DFT results

crystal, symmetry, functional, volume of the conventional unit cell [Å³], number of atoms in the cell
indium oxide (In2O3), C2/m, HSE06, 263.2, 20